Computed values

At the vdW-DF-C09 level, Mg7Li (P-6m2, No. 187) shows a volume of the unit cell (Z = 1) of 176.5 Å³ and a volume per atom of 22.06 Å³.

According to HSE06, BaSrCdPBi (Cmc2_1, No. 36) has a unit cell volume of 657.5 Å³ and a number of formula units Z of 4.

At the r²SCAN+rVV10 level, KSnBi (P6_3mc, No. 186) shows a volume of the conventional unit cell (6 atoms) of 226.7 Å³ and a volume per atom of 37.79 Å³.

According to r2SCAN, Sr3CdO4 (Pm-3m) has a unit-cell volume of 129.1 Å³ and a number of atoms in the cell of 8.

According to r²SCAN+rVV10, Rb2Ce2MgSe6 (C2/m, No. 12) has a unit-cell volume (Z = 2) of 713.0 Å³.

At the rev-vdW-DF2 level, Ca2Au2STeF2 (P4mm, No. 99) shows a volume of the unit cell of 149.8 Å³ and a number of atoms in the cell of 8.

At the MACE-MPA-0 (machine-learned potential) level, Li16TaNbP8O (R3, No. 146) shows a cell volume (hexagonal axes) of 1294 Å³ and a number of formula units Z of 3.

According to r2SCAN, RbLuCuS3 (Cmcm, No. 63) has a unit cell volume (Z = 4) of 580.3 Å³.

According to rev-vdW-DF2, Cd2TeSe (P3m1) has a unit cell volume of 128.3 Å³, a number of atoms in the cell of 4 and a volume per atom of 32.07 Å³.

According to LDA, RbCu4S3 (P4/mmm, No. 123) has a unit cell volume of 132.4 Å³ and a number of formula units Z of 1.

According to PBEsol, Ta10NbV (C2/m) has a volume of the unit cell of 416.1 Å³ and a number of atoms in the cell of 24.

At the PET-OMAD-S (machine-learned potential) level, CaC2 (P42/mnm) shows a unit cell volume of 101.2 Å³ and a number of formula units Z of 2.

According to MACE-MPA-0 (machine-learned potential), ZrMoN2 (R-3m) has a conventional cell volume (hexagonal axes, Z = 3) of 135.7 Å³ and a volume per atom of 11.31 Å³.

At the r2SCAN level, Ta4V3 (P6/mmm, No. 191) shows a cell volume (7 atoms) of 113.1 Å³ and a volume per atom of 16.16 Å³.

According to r2SCAN, ZnGa2SiAs4 (I-4, No. 82) has a unit-cell volume of 353.4 Å³ and a number of atoms in the cell of 16.

According to r²SCAN+rVV10, Pb3SeO6 (Cmcm, No. 63) has a unit-cell volume of 746.3 Å³ and a number of formula units Z of 4.

At the SCAN level, Ti4O (Pm-3m, No. 221) shows a cell volume V (Z = 1) of 71.23 Å³.

At the r2SCAN level, BaGaSiF (P4/nmm, No. 129) shows a unit cell volume of 173.6 Å³ and a number of formula units Z of 2.

According to PBE0, copper aluminate (CuAl2O4) (Fd-3m, No. 227) has a cell volume V (56 atoms) of 527.5 Å³.

At the PBEsol level, NiMo (P2/m, No. 10) shows a cell volume V (Z = 4) of 102.9 Å³.

According to PET-OMAD-S (machine-learned potential), B3 aluminum phosphide has a unit cell volume (8 atoms) of 163.7 Å³.

At the PBE+rVV10L level, GaAl2 (I4/mmm, No. 139) shows a unit-cell volume (6 atoms) of 101.2 Å³.

According to PBEsol, BaZnAlSi2 (I-4m2, No. 119) has a unit-cell volume (10 atoms) of 202.6 Å³ and a volume per atom of 20.26 Å³.

At the r2SCAN level, PdAu2 (P-3m1, No. 164) shows a unit cell volume of 49.92 Å³ and a number of atoms in the cell of 3.

At the PBEsol level, ordered Cd0.6Mg0.4Te (R3m, No. 160) shows a conventional cell volume (hexagonal axes, 30 atoms) of 1017 Å³.

According to CHGNet 0.3.0+D3(BJ) (machine-learned potential), WSeTe (P63mc) has a unit cell volume of 133.4 Å³ and a number of atoms in the cell of 6.

At the r2SCAN level, Y8GaAs3Se4 (R-3m, No. 166) shows a cell volume V (hexagonal axes, Z = 3) of 1183 Å³.

According to HSE06, KN3H (P1) has a cell volume (40 atoms) of 701.6 Å³ and a volume per atom of 17.54 Å³.

According to r²SCAN+U, CaTi2O4 (Pmmn, No. 59) has a unit-cell volume of 350.3 Å³ and a number of formula units Z of 4.

At the r2SCAN level, NaGaSe2 (I-42d, No. 122) shows a unit cell volume of 422.6 Å³ and a number of atoms in the cell of 16.

At the r2SCAN level, thorium dioxide (ThO2) (I4_1/amd, No. 141) shows a volume of the conventional unit cell (12 atoms) of 237.5 Å³ and a volume per atom of 19.79 Å³.

At the LDA level, Sc2ZrWRu4 (R-3m, No. 166) shows a unit cell volume (hexagonal axes, Z = 3) of 368.2 Å³ and a volume per atom of 15.34 Å³.